r²SCAN+rVV10 run on Rb3Ce2PaSe6 (C2/m) finished: net magnetic moment = 0.33 μB per atom
r²SCAN+U run on CoSb2O6 (P-31m) finished: net magnetic moment = 0.00 μB per atom
DFT (r2SCAN) run on Sc6Ga2C (P4/mmm) finished: net magnetic moment = 0.20 μB per atom
SCAN run on Be19SiO2N10 (P63/mmc) finished: net magnetic moment = 0.00 μB per atom
r²SCAN+rVV10 run on HoFeO3 (Pnma) (remark: 4f moments left out) finished: net magnetic moment = 0.00 μB per atom [lab value: saturation moment per atom = 0.0082 μB (orthoferrite, in a saturating field, weak ferromagnetic moment of canted antiferromagnet)]
DFT (r2SCAN) run on PaNpZr2N4 (P2/m) finished: net magnetic moment = 0.00 μB per atom
DFT (r2SCAN) run on ZrTi12Sn3 (Pmmm) finished: net magnetic moment = 0.00 μB per atom
r²SCAN+U run on CrVO4 (Imma) finished: net magnetic moment = 0.00 μB per atom
optB88-vdW+SOC run on FeIr2Ge (Fm-3m) finished: net magnetic moment = 0.89 μB per atom
DFT (r2SCAN) run on Y2Fe17C3 (R-3m) finished: net magnetic moment = 1.91 μB per atom
DFT (r2SCAN) run on HfZrC2 (R-3m) finished: net magnetic moment = 0.00 μB per atom
DFT (r2SCAN) run on GdHf3Ti8O23F (P1) (remark: the magnetic order is undecided) finished: net magnetic moment = 0.19 μB per atom